## Ta1 Te3 (Cmcm, orthorhombic)
rev-vdW-DF2 results
magnetization M: 0.00 Bohr magnetons per atom

## F6 Hg1 Tc1 (C2/m, monoclinic)
r2SCAN+rVV10 results
magnetization M: 0.00 Bohr magnetons per atom

## Br1 Rh1 Te1 (Pmmn, orthorhombic)
r2SCAN+rVV10 results
magnetization M: 0.00 Bohr magnetons per atom

## ordered Zr0.5Ti0.5Te (P-6m2, hexagonal)
r2SCAN+rVV10 results
magnetization M: 0.00 Bohr magnetons per atom